hexagonal Zr4B2SbS in P-6m2
functional: HISS
D(E) averaged from about 0.2 eV below to about 0.2 eV above E_F: 0.350 states/eV per atom

Ag2PbP2O7 in P-1
functional: r2SCAN
electron effective mass for density of states calculations: 1.7 mₑ
300 K effective density of conduction-band states N_C: 5.5e+19 cm^-3
energy difference between the first and second conduction bands: 1.49 eV
effective mass (holes): 6.9 mₑ
hole density-of-states effective mass: 8.1 mₑ
N_v at room temperature: 5.8e+20 cm^-3

substitutional In at the SiO2/Si(001) interface, Si site, graded interface model, incorporated dose: 0.42x10^14 at/cm2
functional: r2SCAN
remark: an idealized interface; this method failed its lab check
E(impurity at interface) − E(impurity in bulk Si): -0.15 eV

monoclinic WNbInN4 in Cm
functional: r2SCAN
net spin moment: 0.00 μB per atom